compound  symmetry  method  result
KUBr5  C2/c  r2SCAN+U  energy above hull 39 meV/atom; density 3.99 g/cm³
C12H12BF2N3O  P-1  r2SCAN+rVV10  energy above hull 168 meV/atom; cohesive energy 5.14 eV/atom; density 1.56 g/cm³
TlRuS2O8  C2/m  r²SCAN  energy above hull 7 meV/atom; cohesive energy 4.38 eV/atom; density 4.79 g/cm³; formation energy with spin-orbit coupling -1.279 eV/atom
CuLaBaTeSe2  Cmcm  r2SCAN+rVV10  energy above hull 27 meV/atom; cohesive energy 4.82 eV/atom; density 5.70 g/cm³; formation energy with spin-orbit coupling -1.733 eV/atom